First-principles data

According to r2SCAN with HSE06 band edges, a nitrogen atom occupying an oxygen lattice site (NO) in WIn6O12 (space group R-3) (on the 18f position with (x, y, z) = (0.02, 0.18, 0.88)) has a transition level above valence band (+3/+2) of 1.44 eV and a transition level below conduction band (+3/+2) of 2.26 eV.
According to HSE06, an iron atom occupying a beryllium lattice site (FeBe) in BeCN2 (space group I-42d) has a transition level above valence band (-2/-3) of 5.36 eV and a transition level below conduction band (-2/-3) of 0.44 eV.